DFT results

SrCoNiSi2 [I-4m2] by r2SCAN meta-GGA → E_hull 15 meV atom⁻¹, cohesive energy 4.61 eV per atom, density of states at the Fermi level 0.40 per eV per atom, bare electronic specific heat coefficient γ 4.75 mJ/(mol K²), density 5.19 g cm⁻³
Ni₃Au₂Ga₂ [R3̄m] by PBEsol+DMFT → electronic specific heat coefficient Cel/T 11.263 mJ/(mol K²)
Mg₂NiGa₃ [Pmm2], keeping the Mg₂PdGa₃ lattice by PBEsol+DMFT → electronic specific heat coefficient Cel/T 7.410 mJ/(mol K²)
PtAl with Ni on 1 of 12 Pt sites and Ga on 6 of 12 Al sites by r2SCAN meta-GGA → volume change on formation from the elements -10.6 %, enthalpy of formation -0.866 eV/atom, formation energy relative to competing phases 0.0034 eV/atom